Calculated properties

Li$_2$Ba$_2$SbBi(11-20) surface [P-6m2], film thickness 9.8 Å / HSE06 / surface energy: 0.63 J/m²
Sn3Te4 [R-3m] / r2SCAN+rVV10 / shear modulus: 10 GPa / Young's modulus: 27 GPa
rock-salt barium monotelluride, geometry optimized at the r²SCAN+rVV10 level / G0W0@r2SCAN / theoretical least direct gap: 3.43 eV
rhombohedral germanium(II) telluride, boron-on-germanium substitution, in the growth environment that most promotes this defect / r2SCAN+rVV10 with HSE06 band edges / formation energy with Fermi level at valence band top (charge +1): 1.90 eV / formation energy with Fermi level at valence band top (charge 0): 2.22 eV / formation energy with Fermi level at valence band top (charge -1): 2.86 eV
PrTe2Se(010) surface [Cmcm], top layer 2 Te, then Pr / r2SCAN+rVV10 / work function: 4.91 eV
ZnWN$_2$ [P6$_3$mc] / r2SCAN with spin–orbit coupling (remark: The undoped crystal's own electrons and holes change the coefficient by 10 μV/K or more up to 10¹⁹ per cm³ at 300 K, up to 10²⁰ at 600 K and up to 10²⁰ at 900 K, and the second set's often at heavier doping and lower temperature too. Those values, of which some even have their sign reversed, hang on the overlap, and on giving electrons and holes the same relaxation time. r2SCAN can close a real gap. HSE06 gives these bands a gap of 0.35 eV) / undoped conductivity over relaxation time (a, 300 K): 2.6 ×10¹⁸ per Ω m s / undoped conductivity over relaxation time (a, 600 K): 5.2 ×10¹⁸ per Ω m s / undoped conductivity over relaxation time (a, 900 K): 8.6 ×10¹⁸ per Ω m s / undoped conductivity over relaxation time (c, 300 K): 4.7 ×10¹⁸ per Ω m s / undoped conductivity over relaxation time (c, 600 K): 9.1 ×10¹⁸ per Ω m s / undoped conductivity over relaxation time (c, 900 K): 15 ×10¹⁸ per Ω m s
C$_{17}$H$_{14}$O$_5$S [P-1] / r2SCAN+rVV10 shifted to the HSE06 gap / refractive index at 589 nm (at 34° from a): 1.59 / refractive index at 589 nm (along c): 1.85 / refractive index at 589 nm (at 48° from b): 2.06
Hf$_2$ZrS$_4$Se$_2$ [P3m1] / rVV10 / lowest optical phonon at the zone centre (negative if imaginary): 19.33 cm⁻¹
ThRhSn [P-62m] / r2SCAN / resistivity at 300 K (a): 73 μΩ cm / resistivity at 300 K (c): 27 μΩ cm
LaMg$_2$Sn$_2$ [I4/mmm] / r2SCAN / width of hyperbolic range: 0.00 eV / mean interband ε2 from 800 to 2500 nm: 23
Pd$_4$Cu$_7$Au [P-3m1] / r2SCAN / mean interband ε2 from 800 to 2500 nm: 19
Ti$_3$ZnN [Pm-3m] / r2SCAN / wavelength (dip in reflectance): 560 nm / reflectance (dip in reflectance): 49 %
Fe3Ge [Fm-3m], +2.4% uniaxial strain along [111], other dimensions held / HSE06 / lowest optical phonon at the zone centre (negative if imaginary): 162.2 cm⁻¹
Sr$_3$GaP$_3$ [Cmce] / r2SCAN with spin–orbit coupling (remark: The undoped crystal's own electrons and holes change the coefficient by 10 μV/K or more up to 10¹⁸ per cm³ at 900 K, and the second set's often at heavier doping and lower temperature too. Those values hang on the gap, and on giving electrons and holes the same relaxation time. r2SCAN usually makes a gap too narrow. HSE06 gives these bands a gap of 1.37 eV) / undoped conductivity over relaxation time (a, 600 K): 0.00016 ×10¹⁸ per Ω m s / undoped conductivity over relaxation time (a, 900 K): 0.0082 ×10¹⁸ per Ω m s / undoped conductivity over relaxation time (b, 600 K): 0.00022 ×10¹⁸ per Ω m s / undoped conductivity over relaxation time (b, 900 K): 0.012 ×10¹⁸ per Ω m s / undoped conductivity over relaxation time (c, 600 K): 0.00032 ×10¹⁸ per Ω m s / undoped conductivity over relaxation time (c, 900 K): 0.015 ×10¹⁸ per Ω m s
cubic boron monoarsenide, beryllium-on-boron substitution adjacent to a silicon-on-arsenic substitution / HSE06 / binding energy (positive if they attract) (Be_B(-1) + Si_As(-1) + 2 h⁺ → Be_B–Si_As(0)): 0.08 eV / binding energy (positive if they attract) (Be_B(-1) + Si_As(-1) + h⁺ → Be_B–Si_As(-1)): -0.20 eV / binding energy (positive if they attract) (Be_B(-1) + Si_As(-1) → Be_B–Si_As(-2)): -1.20 eV
MnGaAlSe4 [I-4] / r2SCAN+rVV10 and HSE06 / elastic constant (C11): 57.4 GPa / elastic constant (C12): 27.2 GPa / elastic constant (C13): 35.8 GPa / elastic constant (C33): 62.1 GPa / elastic constant (C44): 32.7 GPa / elastic constant (C66): 26.6 GPa
Ba$_2$Au$_2$Al [C2/m] / r2SCAN / field gradient Vzz (Al): 1.14 ×10²¹ V/m² / field gradient's asymmetry (Al): 0.21 / quadrupole coupling size (Al): 4.05 MHz / highest NQR line (Al): 1.20 MHz
Ca$_2$CuZn$_2$P$_3$ [P6$_3$/mmc] / r2SCAN / electron density of states mass: 1.4 m_e / effective density of conduction states at 300 K: 4.3e+19 per cm³ / distance to the next conduction band: 0.00 eV / hole mass: 0.33 m_e / hole density of states mass: 0.72 m_e / effective density of valence states at 300 K: 1.5e+19 per cm³
C$_{12}$H$_{11}$NO$_6$ [P-1] / r2SCAN+rVV10 / formation energy: -0.29 eV per atom
C$_{13}$H$_{12}$Br$_2$N$_4$OPb [P-1] / r2SCAN+rVV10 / nearest neighbours (N–H): 1.02 Å / nearest neighbours (C–H): 1.08 Å / nearest neighbours (C–O): 1.24 Å / nearest neighbours (C–N): 1.29 Å / nearest neighbours (C–C): 1.38 Å / nearest neighbours (H–Br): 2.45 Å
amorphous Al$_2$O$_3$, selenium-on-oxygen substitution, arithmetic mean over sites / HSE06 (remark: this method missed its lab check; a learned potential made the glass) / vertical level above valence band (charge +2 to +1): 4.59 eV / vertical level below conduction band (charge +2 to +1): 0.87 eV / vertical level above valence band (charge +1 to 0): 3.36 eV / vertical level below conduction band (charge +1 to 0): 2.10 eV / vertical level above valence band (charge 0 to +1): 0.28 eV / vertical level below conduction band (charge 0 to +1): 5.18 eV
NaBC [P6$_3$/mmc], hydrogen interstitial / r2SCAN, against HSE06's band edges / defect's donor level, below the conduction-band bottom: 0.61 eV / defect's deepest level, from the nearer band edge: 0.61 eV / defect's acceptor level, above the valence-band top: 0.86 eV / formation energy of interstitial H⁺ at the valence-band top: 1.42 eV
NbCoRu(10-12) surface [P6$_3$/mmc] / r2SCAN / surface energy: 2.65 J/m²
Ba2MgC6O6N6 [R-3] / r2SCAN / shear modulus: 35 GPa / Young's modulus: 89 GPa